* Co3Ga2Ge in Cmmm: rev-vdW-DF2 (remark: doubtful: it includes the strain energy of another functional's geometry) formation energy -0.2 eV per atom
* Ru2Zr13 in P-1: DFT-r2SCAN formation energy -0.1 eV per atom
* Sr2TeF2 in I4/mmm: r2SCAN+rVV10 formation energy -3.4 eV per atom
* RaBi2Nb2O9 in Fmm2: DFT-r2SCAN formation energy -2.4 eV per atom
* Hf2N4Ta3 in P-3m1: DFT-r2SCAN formation energy -1.4 eV per atom
* AsFe3W2 in P6_3/mmc: DFT-PBEsol formation energy -0.1 eV per atom
* ReV8 in I4/mmm: DFT-HSE06 formation energy -0.2 eV per atom
* CrNiPd4 in C2/m: DFT-r2SCAN formation energy -0.1 eV per atom
* KLaCo3Ge3 in P4/nmm: DFT-PBEsol formation energy -0.4 eV per atom
* Ag2BaPt3 in P6/mmm: MACE-MPA-0 (machine-learned potential) formation energy -0.4 eV per atom
* TeSe in P1: r2SCAN+rVV10 formation energy 0.0 eV per atom
* As4BeMgSi2 in I-4: DFT-PBEsol formation energy -0.2 eV per atom
* InPu2Rh2 in P4/mbm: DFT-PBEsol formation energy -0.6 eV per atom
* C16H14O7 in P-1: r2SCAN+rVV10 formation energy -0.3 eV per atom
* B8NbV in C2/m: DFT-r2SCAN formation energy -0.2 eV per atom
* ScGeMoO6 in P42nm: r2SCAN+U formation energy -2.5 eV per atom